DFT results

crystal, space group, functional, result
KSeO4, P-1, hybrid DFT (HSE06), unit cell volume (12 atoms) 218.7 Å³
Sc₂PtAu, "P4/mmm, #123", DFT (PBEsol), unit cell volume 72.44 Å³; number of formula units Z 1
Lu2Se, P63/mmc, DFT (r2SCAN), unit cell volume (Z = 2) 153.5 Å³
ordered Hg₀.₅Cd₀.₅O, "R3̄m, #166", DFT (r2SCAN), unit-cell volume (hexagonal axes) 197.0 Å³; number of atoms in the cell 12